Within r²SCAN, NaCaAsO4 [Pnma] is found to have an E(VB) − E(VB−1) of 0.00 eV.
Au₂BiSr₅ [No. 140] was studied in r²SCAN, where its plasma frequency equals 2.01 eV, its rms electron group velocity at EF equals 3.53 ×10⁵ m/s, its figure of merit ρ0λ equals 46.2 ×10⁻¹⁶ Ω m², its min. plasma freq. equals 1.92 eV, its maximum plasma frequency equals 2.05 eV and its ρ0λ along the best axis equals 44.9 ×10⁻¹⁶ Ω m².
BaO₆PbSrTi [No. 82] was studied in r²SCAN, where its V/N equals 13.7 Å^3/atom.
O vacancy in delafossite CuRhO2 [R-3m] was studied in HSE, where its acceptor ionization energy (0/-1) equals 1.87 eV and its charge-state transition level (0/-1) under the CBM equals 0.38 eV.
Pb₂As₂O₇ (lead pyroarsenate) [No. 5] was studied in HSE, where its calculated band gap Eg equals 3.59 eV.
Within r2SCAN+rVV10 with HSE06 band edges, O substituting for Te (OTe) in monoclinic arsenic telluride (4i site at (0.28, 0, 0.34), under the growth conditions most favorable for the defect) (remark: further charges may be stable) is found to have an E_f(q = 0, EF = E_VBM) of 1.00 eV and an E_f(q = -2, EF = E_VBM) of 2.27 eV.
Within PET-OMat-S (machine-learned potential), Ti3Mo [Amm2] (remark: without LO-TO splitting) is found to have a highest-frequency Γ mode without LO–TO splitting of 211 cm^-1.
Within r²SCAN, K₄O₁₂Pu₃Tl [No. 69] is found to have a minimum plutonium–oxygen bond distance d_min of 1.83 Å, a minimum thallium–oxygen bond distance d_min of 2.51 Å and a minimum potassium–oxygen bond distance d_min of 3.00 Å.
Sn substituting for Bi (SnBi) in BiGaO₆Te [No. 149] (under the most favorable growth conditions for the defect) was studied in r2SCAN with HSE06 band edges (remark: further charges may be stable), where its E_f(q = 0, EF = E_VBM) equals 2.24 eV and its E_f(q = -1, EF = E_VBM) equals 4.21 eV.
Cs₄F₆Rb [No. 167] was studied in r²SCAN, where its principal EFG component Vzz at the Rb site equals -0.39 ×10²¹ V/m², its Rb quadrupolar asymmetry parameter ηQ equals 0.00, its modulus of the rubidium nuclear quadrupole coupling e²Qq/h equals 1.25 MHz, its highest-frequency Rb NQR line equals 0.624 MHz, its principal EFG component Vzz at the F site equals 7.55 ×10²¹ V/m² and its F quadrupolar asymmetry parameter ηQ equals 0.13.
BaPdSr₃ [No. 31] was studied in r2SCAN+rVV10, where its ΔEf equals -0.27 eV atom⁻¹.
Within r²SCAN, Ti3FeIr2GaAl2 [Amm2] is found to have a density of states at the Fermi level of 0.30 per eV per atom.
Holes in BaAl2GeS6 [P1] was studied in HSE06 + SOC, where its thermoelectric power at 600 K and a carrier density of 1e+18 cm⁻³ equals 747 μV K⁻¹, its thermoelectric power at 600 K and a carrier density of 1e+19 cm⁻³ equals 549 μV K⁻¹, its thermoelectric power at 600 K and a carrier density of 1e+20 cm⁻³ equals 352 μV K⁻¹ and its thermoelectric power at 600 K and a carrier density of 1e+21 cm⁻³ equals 164 μV K⁻¹.
Within r2SCAN+rVV10, the orthorhombic BiNbO₄(010)/layered perovskite Ca₃Ti₂O₇(110) interface is found to have a work of separation of 0.856 J/m2, a shortest interatomic distance across the interface of 2.23 Å and an interface dipole potential step ΔV of -0.831 eV.
Within r²SCAN, Ge₃Ir₂Y₃ [No. 63] is found to have a bulk resistivity times mean free path along the axis where the product is largest of 35.9 ×10⁻¹⁶ Ω m².
InK₃Pb₈Rb₂ [No. 166] was studied in r2SCAN + SOC, where its spin-orbit-induced spin splitting in the valence band equals 0.00 meV, its valence-band spin-splitting strength αv equals 0.00 eV Å, its magnitude of the conduction-band spin splitting equals 0.00 meV and its CB spin-splitting coefficient α equals 0.00 eV Å.
Within r²SCAN, Co₂Ni₅Pd₄ [No. 12] is found to have a magnetic moment of 0.83 μB per atom.
F₆PdZr [No. 148] (at 300 kelvin) was studied in r²SCAN, where its size of cubic forces relative to harmonic forces in per cent for classical thermal motion equals 22, its 4ph percentage of the scattering rate of heat-carrying modes equals 23 and its percentage contribution of tunneling to thermal conductivity equals 10.
Ba₄MnO₁₂Sb₃ [No. 229] was studied in HSE, where its highest Mn on-site moment magnitude within atom-centered spheres equals 4.22 Bohr magnetons.
Ga₆PtRu₅ [No. 71] was studied in r²SCAN, where its Ru 4d partial density of states at the Fermi level per eV per Ru atom equals 0.97, its Pt 5d partial density of states at the Fermi level per eV per Pt atom equals 0.22, its Ga 4s partial density of states at the Fermi level per eV per Ga atom equals 0.011 and its Ga 4p partial density of states at the Fermi level per eV per Ga atom equals 0.11.
the 3C-Ag(110)/rhombohedral SrZrN₂(101̄4) interface was studied in r2SCAN+rVV10 (remark: this method failed a lab check: work of separation), where its work of separation equals 1.04 J/m2.
AuRhTaTi [No. 99] was studied in r²SCAN, where its number of 5d electrons per gold atom in filled states equals 9.5 and its occupied Au 5d band centre relative to EF equals -5.21 eV.
GaMg₅Rh₆ [No. 71] was studied in r²SCAN, where its volume-normalized absorption cross section of a small nanosphere in water (400–700 nm) equals 23 μm²/μm³ and its volume-normalized absorption cross section of a small nanosphere in water (700–1350 nm) equals 6.7 μm²/μm³.
Sc2RhZn16 [R3m] was studied in r²SCAN, where its density of states at the Fermi level equals 0.42 per eV per atom.